Computed values

Ag2NiSn (space group P4/nmm) by SevenNet-0 (machine-learned potential) (remark: doubtful: it relaxed to a cell whose proportions differ from the given one's by over 8%) => volume of the conventional unit cell 137.4 Å³, number of formula units Z 2
orthorhombic CdH2 (space group Pbcn) by DFT (LDA) => volume of the conventional unit cell (Z = 4) 129.2 Å³
orthorhombic Zr3C2N (space group Immm) by DFT (PBEsol) => volume of the conventional unit cell 149.3 Å³, number of formula units Z 2
orthorhombic Cs2SmF5 (space group Pnma) by DFT (r2SCAN) => volume of the conventional unit cell 666.6 Å³, number of atoms in the cell 32
TiPo2O6 (space group Pbcn) by hybrid DFT (HSE06) => volume of the conventional unit cell 468.7 Å³, number of atoms in the cell 36
hexagonal AlN (space group P-6m2) by DFT (r2SCAN) => volume of the conventional unit cell (Z = 1) 17.56 Å³
Pu3Cl7F (space group Cm) by r2SCAN+rVV10 => volume of the conventional unit cell 642.8 Å³, number of formula units Z 2
monoclinic Sc2TcO5 (space group C2/c) by DFT (r2SCAN) => volume of the conventional unit cell 377.3 Å³, number of atoms in the cell 32
TiRu2RhAl2 (space group P4mm) by SG4 => volume of the conventional unit cell (6 atoms) 81.20 Å³, volume per atom 13.53 Å³
monoclinic PbMg2Zn2SeTe4 (space group Cm) by DFT (PBEsol) => volume of the conventional unit cell 1207 Å³, number of formula units Z 4
monoclinic Ta12O29 (space group C2/m) by DFT (r2SCAN) => volume of the conventional unit cell (82 atoms) 1143 Å³
cubic RuIrCuSi (space group F-43m) by DFT (r2SCAN) => volume of the conventional unit cell (Z = 4) 200.8 Å³, volume per atom 12.55 Å³